DFT results

## Rb2LiGaBi2 (space group Ibam)
r2SCAN+rVV10 results
quadrupole coupling size (Li): 0.065 MHz
highest NQR line (Li): 0.037 MHz
field gradient Vzz (Ga): 1.30 ×10²¹ V/m²
field gradient's asymmetry (Ga): 0.23
quadrupole coupling size (Ga): 5.38 MHz
highest NQR line (Ga): 2.71 MHz

## Cs2CrH4F10 (space group P2_1/c)
r2SCAN+U results
quadrupole coupling size (Cr): 37.1 MHz
highest NQR line (Cr): 19.0 MHz